{"formula": "BiSb3Te6", "sg": "No. 160", "xc": "Meep, on r2SCAN with the gap of HSE06", "wire-grid extinction ratio at 193 nm [dB]": 12.2, "wire-grid transmittance at 193 nm [%]": 24}